DFT results

[GAM] FeNi14Si (space group No. 123), neutral hydrogen interstitial defect, 32-atom cell: electronic DOS in a window of about ±0.4 eV centered on the Fermi energy = 1.177 states/eV per atom, electron spin polarization in an energy window around E_F = -65.83 %, total spin magnetic moment of the cell = 20.55 μB, largest local magnetic moment (spin contribution) = 3.031 μB
[r2SCAN] Ta2Nb5Mo (space group No. 139): Ta 5d electron count per atom (filled states) = 3.9, normalized first moment of the occupied Ta 5d projected density of states about E_F = -1.68 eV, Nb 4d electron count per atom (filled states) = 4.3, normalized first moment of the occupied Nb 4d projected density of states about E_F = -1.76 eV, Mo 4d electron count per atom (filled states) = 5.3, normalized first moment of the occupied Mo 4d projected density of states about E_F = -1.83 eV
[derived from AMSET without the carriers' screening of phonons (r2SCAN's bands fitted to HSE06's, with spin-orbit coupling), and from the phonons' Boltzmann equation (r2SCAN+rVV10)] CdAlSbSe (space group No. 31), temperature: 600, bands: hse06, carriers: holes, doping: 19: ZT_max (p-type, T = 600 K, κ_ph scaled from 300 K) = 0.216
[r2SCAN+rVV10] In5Bi2Te (space group No. 140): mass density = 8.15 g/cc, energy relative to competing phases = 79 meV atom⁻¹, cohesive energy = 2.65 eV per atom, electronic density of states at the Fermi level N(E_F) = 0.48 per eV per atom
[r2SCAN with HSE06 band edges] ordered PbZr0.5Ti0.5O3 (space group No. 160), lanthanum-for-lead substitution, site 3a at 0 0 0.5, in the growth that favours it most (remark: further charges may be stable): defect formation energy at mid-gap = -0.11 eV
[r2SCAN] Sr2Ag3Zn5 (space group No. 115): shortest Zn–Zn distance = 2.55 Å, minimum silver–zinc bond distance d_min = 2.63 Å, shortest Ag–Ag distance = 2.73 Å, minimum strontium–silver bond distance d_min = 3.32 Å
[r2SCAN shifted to the HSE06 gap] RbTlPbO3 (space group No. 11): static refractive index n(0) = 2.10, ε_inf = 4.42, refractive index at 589 nm = 2.25, optical birefringence (λ → ∞) = 0.253, optical birefringence at 589 nm = 0.291, direct-transition absorption onset at α = 1 × 10⁴ cm⁻¹ = 2.58 eV
[r2SCAN+rVV10] C13H14Cl2N4OZn (space group P2/c): bulk elastic modulus = 15 GPa
[r2SCAN] Cu2BeGeSe4 (space group No. 121): Δa/a (%) per 1% ΔV/V = 0.35, percent expansion of the c axis for 1% volume expansion = 0.29
[r2SCAN] LaNiGe (space group No. 109): bulk elastic modulus = 94 GPa
[r2SCAN] Ba5Sr4In4 (space group No. 8): volume per atom = 44.1 Å³ per atom
[PBEsol] W (space group Pm-3n) (remark: doubtful): electronic DOS in a window of about ±0.2 eV centered on the Fermi energy = 0.308 states/eV per atom
[r2SCAN+rVV10 with HSE06 band edges] film of CdCN2(01-12) (R-3m) on CdS(10-10) (P63mc): valence band discontinuity ΔE_v (positive if higher in the film) = 0.25 eV, conduction band discontinuity ΔE_c (positive if higher in the film) = 1.66 eV
[HSE06] Ag2TeO3 (space group P21/c): computed band-gap energy = 3.12 eV
[r2SCAN+rVV10] PdAlTe2 (space group R3m): plasma frequency ω_p = 3.28 eV, r.m.s. Fermi speed = 5.00 ×10⁵ m/s, product of resistivity and mean free path = 23.9 ×10⁻¹⁶ Ω m², minimum plasma frequency = 2.01 eV, ω_p,max = 3.76 eV, ρ × λ (best axis) = 18.8 ×10⁻¹⁶ Ω m²
[r2SCAN] La2Pt3AgZn4 (space group P-4m2): width of the hyperbolic region = 0.00 eV, average interband contribution to Im(ε) in the 800–2500 nm range = 43
[GFN1-xTB (tight binding)] NbMo3SSe7 (space group No. 6) (remark: doubtful: it relaxed to a cell whose proportions differ from the given one's by over 8%): volume per atom = 19.0 Å³ per atom
[PBEsol] Cu3Sc3SiSe8 (space group No. 81), -2.4% biaxial strain in the (001) plane: strain energy per atom = 2.034 meV atom⁻¹, mean biaxial stress (tension positive) = -0.589 GPa
[r2SCAN] ordered Rb0.5Na0.5In2 (space group No. 191): density of states at the Fermi energy = 0.31 per eV per atom
[r2SCAN] Mg3Zr (space group No. 221): bare intraband plasma frequency ħω_p = 3.33 eV, lowest plasmon frequency = 12.56 eV, solar absorptivity of the opaque material = 47 %, T_vis of a 10 nm film = 35 %, average interband contribution to Im(ε) in the 800–2500 nm range = 27
[r2SCAN + SOC] K2GeAs2 (space group No. 72) (remark: The undoped crystal's own electrons and holes change the coefficient by 10 μV/K or more up to 10¹⁸ per cm³ at 900 K, and the second set's often at heavier doping and lower temperature too. Those values hang on the gap, and on giving electrons and holes the same relaxation time. r2SCAN usually makes a gap too narrow. HSE06 gives these bands a gap of 1.58 eV): intrinsic conductivity normalised by the relaxation time τ at 600 K = 0.00016 ×10¹⁸ per Ω m s, intrinsic conductivity normalised by the relaxation time τ at 900 K = 0.011 ×10¹⁸ per Ω m s
[r2SCAN + SOC] Hf3Mn2Fe (space group No. 123): magnetocrystalline anisotropy constant = 4.61 MJ/m³, magnetocrystalline anisotropy energy = 0.96 meV per magnetic atom
[r2SCAN+U] BaCr(PO4)2 (space group P-3): chromium site moment = 1.77 μB
[revTPSS] pyrophanite (MnTiO3) (space group No. 148) (remark: in its own antiferromagnetic order): magnetic moment = 0.00 μB/atom
[r2SCAN] Rb2K2Hg2O (space group No. 12): reflectivity (450 nm) = 23 %, reflectivity (550 nm) = 25 %, reflectivity (633 nm) = 30 %, reflectivity (650 nm) = 31 %
[r2SCAN] HfPdPtGa (space group No. 216): Ga 4s electron count per atom (filled states) = 1.2, normalized first moment of the occupied Ga 4s projected density of states about E_F = -7.38 eV, Ga 4p electron count per atom (filled states) = 2.5, normalized first moment of the occupied Ga 4p projected density of states about E_F = -3.83 eV
[r2SCAN] AgInSn2 (space group No. 160): Ag 4d electron count per atom (filled states) = 9.8, normalized first moment of the occupied Ag 4d projected density of states about E_F = -5.22 eV, In 5s electron count per atom (filled states) = 1.3, normalized first moment of the occupied In 5s projected density of states about E_F = -5.16 eV, In 5p electron count per atom (filled states) = 1.8, normalized first moment of the occupied In 5p projected density of states about E_F = -3.84 eV
[r2SCAN] Ca2MgAl3 (space group No. 166): Mg quadrupolar coupling constant C_Q (absolute value) = 0.878 MHz, frequency of the uppermost Mg NQR line = 0.263 MHz, EFG tensor eigenvalue V_zz for Al = 1.02 ×10²¹ V/m², (V_xx − V_yy)/V_zz at the Al site = 0.62, Al quadrupolar coupling constant C_Q (absolute value) = 3.60 MHz, frequency of the uppermost Al NQR line = 1.01 MHz
[HSE06 + SOC] MgGeSe2 (space group P-3m1), holes: S at carrier concentration 1e+18 cm⁻³ and T = 600 K = 649 uV/K, S at carrier concentration 1e+19 cm⁻³ and T = 600 K = 451 uV/K, S at carrier concentration 1e+20 cm⁻³ and T = 600 K = 254 uV/K, S at carrier concentration 1e+21 cm⁻³ and T = 600 K = 79 uV/K
[LDA] K2WO4 (space group Fd-3m): computed band-gap energy = 4.95 eV
[r2SCAN] Zr5Co (space group No. 8): Néel point = 146 K, MFA critical temperature T_c = 250 K, θ_CW = 217 K, magnon bandwidth = 220 meV, maximum magnon propagation speed = 28 km/s
[r2SCAN+rVV10] Ba4Bi2O (001) surface (space group No. 139), top layer Ba, then Bi: energy of filled surface states above the top of the valence band = 0.48 eV, half the trace of the surface stress tensor (tensile positive) = 0.7 N/m